First-principles data

Task: estimate the r²SCAN+rVV10 result for Mn3Se2S4 (space group P3m1).
Answer: energy above the ground-state hull 7 meV per atom, cohesion energy 3.88 eV/atom, DOS at the Fermi level 0.16 per eV per atom, band-structure Sommerfeld coefficient γ_band 3.51 mJ/(mol K²) and ρ_calc 4.34 g cm⁻³

Q: What does r²SCAN+U+rVV10 give for TlCuMnBr6 (space group P312)?
A: The energy above the ground-state hull is 70 meV per atom, the DOS at the Fermi level is 0.29 per eV per atom, the band-structure Sommerfeld coefficient γ_band is 6.12 mJ/(mol K²), the ρ_calc is 5.46 g cm⁻³ and the DFT+SOC formation energy is -0.717 eV/atom.

Task: estimate the r2SCAN meta-GGA result for CaCu4Ga (space group Cmmm).
Answer: energy above the ground-state hull 0.0 meV per atom, cohesion energy 3.63 eV/atom, DOS at the Fermi level 0.41 per eV per atom, band-structure Sommerfeld coefficient γ_band 5.76 mJ/(mol K²) and ρ_calc 6.60 g cm⁻³

Task: estimate the r2SCAN meta-GGA result for CuTi4S8 (space group R-3m).
Answer: energy above the ground-state hull 71 meV per atom, cohesion energy 4.91 eV/atom, DOS at the Fermi level 0.47 per eV per atom, band-structure Sommerfeld coefficient γ_band 14.6 mJ/(mol K²) and ρ_calc 3.50 g cm⁻³